Computed values

Cu₂SiSe₄ in I-42m was studied in SevenNet-0 (machine-learned potential), where its cell volume V equals 319.3 Å³, its number of atoms in the cell equals 14 and its volume per atom equals 22.80 Å³.

Within MACE-MPA-0 (machine-learned potential), Cd2PbS3 in P-3m1 is found to have a unit cell volume (6 atoms) of 136.3 Å³ and a volume per atom of 22.72 Å³.

Within r2SCAN, Ca₃Co₂O₇ in Cmc2₁ is found to have a volume of the unit cell of 517.4 Å³ and a number of formula units Z of 4.

Within MACE-MPA-0 (machine-learned potential), PtGe₃S₄ in Pmmm is found to have a unit cell volume of 152.9 Å³, a number of atoms in the cell of 8 and a volume per atom of 19.12 Å³.